1. GeSi2O6 (C2), +2% uniaxial strain along [001], other dimensions held: rigid-ion Morse (force field) energy difference ΔE with respect to the unstrained lattice 1.268 meV atom⁻¹, longitudinal stress in uniaxial tension (+) or compression (−) 1.458 GPa